formula  symmetry  theory  result
Ga3CuRu4  Im-3m  PBE  cell volume V 218.2 Å³; number of formula units Z 2
Ge64O  P-43m  r2SCAN  volume of the unit cell 1470 Å³; number of atoms in the cell 65
RuPtZnAl  F-43m  PBEsol  unit cell volume 215.3 Å³; number of atoms in the cell 16
CdHgZn2S4  P3m1  PBE  conventional cell volume (8 atoms) 185.8 Å³
cubic lead scandium niobate  -  r2SCAN  conventional cell volume 539.5 Å³; number of atoms in the cell 40; volume per atom 13.49 Å³
Lu2S2Te  Immm  WC  unit cell volume (10 atoms) 271.6 Å³
Ga3B3N4As2  P3m1  rev-vdW-DF2  volume of the unit cell 150.2 Å³; number of formula units Z 1
GaNiFrF6  Imma  r2SCAN+U  unit cell volume (36 atoms) 547.9 Å³